Simulation summary

Calculations on NaAgCuF₄ (Pc, #7) with SevenNet-l3i5 (machine-learned potential) yield a volume of the unit cell of 192.6 Å³ and a number of formula units Z of 2. Calculations on Na₆ZnAl₂ (C2/m, #12) with SevenNet-l3i5 (machine-learned potential) yield a volume of the unit cell of 498.7 Å³ and a number of atoms in the cell of 18. With SevenNet-l3i5+D3(BJ) (machine-learned potential), we obtain for Ba2GaTaO6 (Fm-3m) a volume of the unit cell of 532.2 Å³, a number of formula units Z of 4 and a volume per atom of 13.30 Å³. With DFT (PBEsol), we obtain for As₄Al₂NSb₅ (Pm, #6) a volume of the unit cell of 300.9 Å³ and a number of atoms in the cell of 12. Calculations on La₂Ir₉Be₄Pb₂ (P6/mmm, #191) with r2SCAN meta-GGA yield a volume of the unit cell of 298.5 Å³, a number of atoms in the cell of 17 and a volume per atom of 17.56 Å³. Calculations on TiHfCAs (P4/mmm, #123) with DFT (PBE) yield a volume of the unit cell (4 atoms) of 62.15 Å³. Calculations on CdO (R3m, #160) with revTPSS yield a volume of the unit cell (hexagonal axes, Z = 9) of 300.9 Å³. Calculations on hcp Au (P63/mmc) with r²SCAN+rVV10 yield a volume of the unit cell of 34.51 Å³ and a number of atoms in the cell of 2. With r2SCAN meta-GGA, we obtain for Cr₂GaGe (P4/nmm, #129) a volume of the unit cell (80 atoms) of 1226 Å³. Calculations on Al2Cu (I4/mmm) with HSE06 hybrid DFT yield a volume of the unit cell (Z = 2) of 87.56 Å³ and a volume per atom of 14.59 Å³. Calculations on Sr₂Sc₃InO₈ (Cm, #8) with r²SCAN+SOC yield a volume of the unit cell of 358.1 Å³ and a number of formula units Z of 2. With r2SCAN meta-GGA, we obtain for CaLaGa3S7 (P21) a volume of the unit cell (Z = 2) of 575.0 Å³. Calculations on Mn₃SeTe₂ (P3̄m1, #164) with DFT (PBEsol) yield a volume of the unit cell (6 atoms) of 122.7 Å³. Calculations on Co₇Rh (Imm2, #44) with r2SCAN meta-GGA yield a volume of the unit cell of 178.9 Å³, a number of formula units Z of 2 and a volume per atom of 11.18 Å³. With PBE+D3(BJ), we obtain for WSeTe (P6̄m2, #187) a volume of the unit cell (Z = 2) of 131.1 Å³. Calculations on SrCaLu2O5 (Cmcm) with r2SCAN meta-GGA yield a volume of the unit cell of 508.7 Å³ and a number of atoms in the cell of 36.